Computed values

At the GGA-PBE level, RhTa$_4$B$_4$ (Immm) shows a cell volume of 210.8 Å³, a number of atoms in the cell of 18 and a volume per atom of 11.71 Å³.
According to optB88-vdW, Pd2Si (P-62m) has a volume of the unit cell (Z = 3) of 130.6 Å³.
According to r2SCAN+rVV10, CdGe$_2$As$_2$ (R$\bar{3}$m) has a conventional cell volume (hexagonal axes, 15 atoms) of 311.1 Å³.
At the r2SCAN-L level, Ir$_2$YB$_2$C (I4/mmm) shows a conventional cell volume (Z = 2) of 151.7 Å³.